Calculated properties

Hf$_{4}$N$_{3}$Si (P6$_{3}$/mmc) by PET-OMat-S (machine-learned potential) → unit-cell volume (16 atoms) 212.7 Å³, volume per atom 13.29 Å³
CaSn$_{4}$Sr (P$\bar{3}$m1) by r²SCAN → volume of the conventional unit cell 190.6 Å³, number of formula units Z 1, volume per atom 31.77 Å³
Au$_{4}$Ca$_{3}$Y (Im$\bar{3}$m) by r²SCAN → volume of the unit cell 370.6 Å³, number of atoms in the cell 16
S$_{4}$SnZr (P$\bar{3}$m1) by PBE+D3(BJ) → cell volume V 133.0 Å³, number of formula units Z 1
ordered Hf$_{0.5}$Zr$_{0.5}$O$_{2}$ (P2$_{1}$/m) by PBE → unit cell volume (12 atoms) 137.3 Å³, volume per atom 11.44 Å³
HgNiO$_{2}$ (R$\bar{3}$m) by r²SCAN+U → unit cell volume (hexagonal axes, 12 atoms) 155.3 Å³
Au$_{5}$Cr (P2/m) by PBEsol (remark: not the ground state; doubtful: it relaxed to a cell whose proportions differ from the given one's by over 8%) → unit cell volume (Z = 1) 99.82 Å³
Ca$_{7}$O$_{12}$Ru$_{2}$Zn (R32) by SevenNet-l3i5 (machine-learned potential) → cell volume (hexagonal axes, 66 atoms) 843.5 Å³
silver disilicate (P2/c) by r²SCAN → conventional cell volume 402.9 Å³, number of atoms in the cell 30, volume per atom 13.43 Å³
F$_{6}$LiNi$_{2}$ (C2) by r²SCAN+U → cell volume V 194.4 Å³, number of formula units Z 2
AlO$_{6}$PbSb (P$\bar{3}$1c) by r²SCAN → volume of the conventional unit cell 204.3 Å³, number of formula units Z 2
ordered Hf$_{0.25}$Zr$_{0.75}$S$_{2}$ (C2/c) by MACE-MPA-0+D3(BJ) (machine-learned potential) → unit-cell volume (48 atoms) 965.5 Å³, volume per atom 20.12 Å³